DFT results

According to G₀W₀@HSE06, NaCoF3 (Cmcm) has a least direct gap within one spin by G0W0 from HSE06 of 7.75 eV, a splitting of the conduction edge between the spins by G0W0 from HSE06 of 0.00 eV, a band gap by G0W0 from HSE06 of 7.63 eV and a splitting of the valence edge between the spins by G0W0 from HSE06 of 0.00 eV.